Computed values

Within r²SCAN+rVV10, TiTeF8 [Pnma] is found to have a volume of the unit cell of 583.2 Å³ and a number of atoms in the cell of 40.
Within PET-MAD-S 1.6 (machine-learned potential), Mg10SSe8Te [Cm, #8] is found to have a volume of the unit cell of 1066 Å³ and a number of formula units Z of 2.
Within r2SCAN, Hf4SnB2Te [P-6m2, #187] is found to have a volume of the unit cell of 149.4 Å³ and a number of formula units Z of 1.
CsBaBi [Pnma] was studied in r²SCAN+rVV10, where its volume of the unit cell equals 591.5 Å³ and its number of formula units Z equals 4.
NaCd2InSe4 [I-42m, #121] was studied in HSE06, where its volume of the unit cell equals 476.9 Å³ and its number of formula units Z equals 2.
Within PBE, HfTiS4 [P-4m2, #115] is found to have a volume of the unit cell of 117.0 Å³ and a number of atoms in the cell of 6.
Within r²SCAN+U+rVV10, Rb3MnBr5 [I4/mcm, #140] is found to have a volume of the unit cell of 1240 Å³, a number of formula units Z of 4 and a volume per atom of 34.45 Å³.
Within r²SCAN+rVV10, HfZr4Ti2TcSe16 [C2/m] is found to have a volume of the unit cell of 1164 Å³ and a number of atoms in the cell of 48.
Within r2SCAN, Ag2ScGaSSe3 [P1, #1] is found to have a volume of the unit cell of 202.5 Å³ and a number of formula units Z of 1.
Within r2SCAN, pseudowollastonite-type strontium metasilicate is found to have a volume of the unit cell of 894.0 Å³ and a number of atoms in the cell of 60.
Within r2SCAN, GaAlBi2 [Pmm2] is found to have a volume of the unit cell (12 atoms) of 385.9 Å³.
Within PBEsol, VNi5 [Cmmm, #65] is found to have a volume of the unit cell (Z = 2) of 127.5 Å³ and a volume per atom of 10.62 Å³.
Within r²SCAN+D4, Mg4ZnS2Se3 [Imm2, #44] is found to have a volume of the unit cell of 476.7 Å³, a number of formula units Z of 2 and a volume per atom of 23.84 Å³.
(CH4)(S8) [P2, #3] was studied in r²SCAN+rVV10, where its volume of the unit cell equals 262.5 Å³ and its number of atoms in the cell equals 13.
Within r²SCAN+rVV10, In2SiO3 [Cmc21] is found to have a volume of the unit cell (Z = 12) of 1295 Å³.
Within PET-OMat-S (machine-learned potential), Li2AgCd [F-43m] is found to have a volume of the unit cell (16 atoms) of 286.7 Å³.